Computed values

We ran DFT (r2SCAN) on TmPdGa in Pnma and found that its lightness (L*) is 79, its a* is 2, its yellowness (b*) is 13 and its CIE 1976 a,b chroma is 13.
We ran DFT (r2SCAN) on Nb2RhGa in Pmmm and found that its lightness (L*) is 80, its a* is 2, its yellowness (b*) is -1 and its CIE 1976 a,b chroma is 2.